Simulation summary

- crystalline TiZrC2/amorphous HfSiO4 interface, with 7 interfacial O atoms per nm²: r2SCAN (remark: a learned potential made the glass; this method failed its lab check) effective work function 4.230 eV
- crystalline HfMoC2/amorphous HfSiO4 interface, with 7 interfacial O atoms per nm²: r2SCAN (remark: a learned potential made the glass; this method failed its lab check) effective work function 4.387 eV
- largely disordered Be3Sc/amorphous ZrO2 interface, with 7 interfacial O atoms per nm²: r2SCAN (remark: a learned potential made the glass; this method failed its lab check) effective work function 3.564 eV
- Cd3Os/amorphous SiO2 interface: r2SCAN (remark: a learned potential made the glass) effective work function 3.762 eV, metal work function after separation from the dielectric 3.870 eV, work of separation W_sep without relaxation 0.205 J/m^2
- crystalline CrIr/amorphous Al2O3 interface: r2SCAN (remark: a learned potential made the glass; this method failed its lab check) effective work function 4.692 eV